Simulation summary

Ca1 Mg1 P2 Sr1 (Cmc2₁, no. 36); r2SCAN+rVV10; mean on-site interatomic force constant (IFC) for Sr 69 N/m; mean on-site interatomic force constant (IFC) for Ca 91 N/m; mean on-site interatomic force constant (IFC) for Mg 104 N/m; mean on-site interatomic force constant (IFC) for P 105 N/m
O6 V1 Y3 (Cmc2₁, no. 36); r2SCAN+U; mean on-site interatomic force constant (IFC) for Y 237 N/m; mean on-site interatomic force constant (IFC) for V 284 N/m; mean on-site interatomic force constant (IFC) for O 172 N/m
BZO (Imma, no. 74); r2SCAN; mean on-site interatomic force constant (IFC) for Ba 91 N/m; mean on-site interatomic force constant (IFC) for Zr 343 N/m; mean on-site interatomic force constant (IFC) for O 154 N/m
Y4MgV3O12 (P-1); r2SCAN+U; mean on-site interatomic force constant (IFC) for Y 215 N/m; mean on-site interatomic force constant (IFC) for Mg 193 N/m; mean on-site interatomic force constant (IFC) for V 346 N/m; mean on-site interatomic force constant (IFC) for O 191 N/m
LaCrO4F (C2/m); r2SCAN; mean on-site interatomic force constant (IFC) for La 193 N/m; mean on-site interatomic force constant (IFC) for Cr 1014 N/m; mean on-site interatomic force constant (IFC) for O 261 N/m; mean on-site interatomic force constant (IFC) for F 80 N/m
Al20 Cr2 Y1 (Fd-3m, no. 227); r2SCAN; mean on-site interatomic force constant (IFC) for Y 94 N/m; mean on-site interatomic force constant (IFC) for Cr 182 N/m; mean on-site interatomic force constant (IFC) for Al 106 N/m
Ag2 Li2 S4 Ti1 (I-42m, no. 121); r2SCAN; mean on-site interatomic force constant (IFC) for Li 31 N/m; mean on-site interatomic force constant (IFC) for Ag 61 N/m; mean on-site interatomic force constant (IFC) for Ti 293 N/m; mean on-site interatomic force constant (IFC) for S 127 N/m
B5 Ba1 F3 O7 (Cmc2₁, no. 36); r2SCAN; mean on-site interatomic force constant (IFC) for Ba 138 N/m; mean on-site interatomic force constant (IFC) for B 589 N/m; mean on-site interatomic force constant (IFC) for O 453 N/m; mean on-site interatomic force constant (IFC) for F 204 N/m
huntite-type yttrium gallium borate; r2SCAN; mean on-site interatomic force constant (IFC) for Y 197 N/m; mean on-site interatomic force constant (IFC) for Ga 286 N/m; mean on-site interatomic force constant (IFC) for B 629 N/m; mean on-site interatomic force constant (IFC) for O 359 N/m
Ba3Ge2N2 (P21/m); r2SCAN+rVV10; mean on-site interatomic force constant (IFC) for Ba 80 N/m; mean on-site interatomic force constant (IFC) for Ge 150 N/m; mean on-site interatomic force constant (IFC) for N 126 N/m
HfAl4C4 (P-3m1); r2SCAN; mean on-site interatomic force constant (IFC) for Hf 246 N/m; mean on-site interatomic force constant (IFC) for Al 258 N/m; mean on-site interatomic force constant (IFC) for C 273 N/m
Eu1 K3 O8 P2 (P2₁/m, no. 11); r2SCAN; mean on-site interatomic force constant (IFC) for K 49 N/m; mean on-site interatomic force constant (IFC) for Eu 199 N/m; mean on-site interatomic force constant (IFC) for P 984 N/m; mean on-site interatomic force constant (IFC) for O 307 N/m
Ca3GaP3 (Cmce); r2SCAN; mean on-site interatomic force constant (IFC) for Ca 72 N/m; mean on-site interatomic force constant (IFC) for Ga 164 N/m; mean on-site interatomic force constant (IFC) for P 110 N/m
arsenopyrite-type RuSbS; r2SCAN; mean on-site interatomic force constant (IFC) for Ru 291 N/m; mean on-site interatomic force constant (IFC) for Sb 194 N/m; mean on-site interatomic force constant (IFC) for S 204 N/m
antimony(III) sulfide (C2/m, no. 12); r2SCAN+rVV10; mean on-site interatomic force constant (IFC) for Sb 126 N/m; mean on-site interatomic force constant (IFC) for S 99 N/m
vacancy-ordered double perovskite cesium hexaiodostannate(IV); r2SCAN+rVV10; mean on-site interatomic force constant (IFC) for Cs 15 N/m; mean on-site interatomic force constant (IFC) for Sn 131 N/m; mean on-site interatomic force constant (IFC) for I 45 N/m